Calculated properties

When cubic SrTiO₃ in No. 221 is calculated with SCAN, the unit-cell volume (5 atoms) is 59.76 Å³.
When magnesium manganese oxide (Mg₃MnO₄) in No. 221 is calculated with LDA, the unit-cell volume (8 atoms) is 74.53 Å³.
We ran PBEsol on Cd4SSe2Te in R3m and found that its unit-cell volume (hexagonal axes) is 687.4 Å³, its number of formula units Z is 3 and its volume per atom is 28.64 Å³.
We ran EAM (force field) on B11 ZrAg (remark: doubtful: it relaxed to a cell whose proportions differ from the given one's by over 8%) and found that its unit-cell volume is 81.40 Å³ and its number of atoms in the cell is 4.
We ran r2SCAN on PbSnTe2 in R3m and found that its unit-cell volume (hexagonal axes, Z = 3) is 424.6 Å³.
When ordered Sn₀.₂₅Si₀.₇₅ in No. 156 is calculated with PBE, the unit-cell volume (4 atoms) is 95.81 Å³.
We ran r2SCAN+SOC on tantalum titanium carbide (TaTiC₂) in No. 59 and found that its unit-cell volume (8 atoms) is 85.13 Å³.
When the La-Rh-Ga compound LaRhGa in No. 189 is calculated with PBEsol, the unit-cell volume is 180.5 Å³ and the number of atoms in the cell is 9.